First-principles data

compound & space group & case & theory & remark & result \\
\hline
Sr4ZnSi3 & Amm2, #38 & - & DFT (r2SCAN) & - & rigidity modulus 30 GPa; Young modulus 72 GPa \\
Cu2TiSe2Te & Imm2 & -3% biaxial strain in the (001) plane & SCAN+rVV10 & - & reciprocal of the direction-averaged inverse hole effective mass 0.544 m₀ \\
La2YbPdPt2Sn3 & Amm2 & 119Sn Mössbauer spectrum & DFT (r2SCAN) & - & site-averaged isomer shift δ_IS (CaSnO3 or SnO2 reference) 1.83 mm/s \\
AsP3 & Cm, #8 & - & r²SCAN+SOC & The undoped crystal's own electrons and holes change the coefficient by 10 μV/K or more up to 10¹⁹ per cm³ at 300 K, up to 10²⁰ at 600 K and up to 10²⁰ at 900 K, and the second set's often at heavier doping and lower temperature too. Those values, of which some even have their sign reversed, hang on the gap, and on giving electrons and holes the same relaxation time. r2SCAN usually makes a gap too narrow. HSE06 gives these bands a gap of 0.55 eV & Seebeck coefficient along the most conductive principal axis at room temperature without doping 238 μV K⁻¹; Seebeck coefficient along the most conductive principal axis at 600 K without doping 155 μV K⁻¹; Seebeck coefficient along the most conductive principal axis at 900 K without doping 124 μV K⁻¹; intrinsic S at room temperature along the principal axis with the second-largest σ -414 μV K⁻¹; intrinsic S at T = 600 K along the principal axis with the second-largest σ -301 μV K⁻¹; intrinsic S at T = 900 K along the principal axis with the second-largest σ -264 μV K⁻¹ \\